First-principles data

formula; symmetry; functional; remark; result
SrIrFeB2; I-4m2, No. 119; HISS; doubtful; "cell volume 167.3 Å³; number of formula units Z 2; volume per atom 16.73 Å³"
W2TeO9; Cmmm, No. 65; PBE; -; "cell volume 363.2 Å³; number of atoms in the cell 24"
SnZn3O4; P3m1, No. 156; MACE-MPA-0 (machine-learned potential); -; cell volume (8 atoms) 110.6 Å³
BeSO4; I-4, No. 82; LDA; -; "cell volume 134.8 Å³; number of atoms in the cell 12"
Hg8Zn3NiTe12; P1; r2SCAN+rVV10; -; "cell volume 766.1 Å³; number of atoms in the cell 24"
CuSb; P6_3/mmc, No. 194; r2SCAN+rVV10; -; "cell volume (Z = 2) 76.00 Å³; volume per atom 19.00 Å³"
ZnHgS2; P3m1, No. 156; MACE-MPA-0 (machine-learned potential); -; "cell volume 93.59 Å³; number of formula units Z 1"
PbHg3Te4; Cm, No. 8; PET-MAD-S 1.6 (machine-learned potential); -; "cell volume 610.9 Å³; number of atoms in the cell 16; volume per atom 38.18 Å³"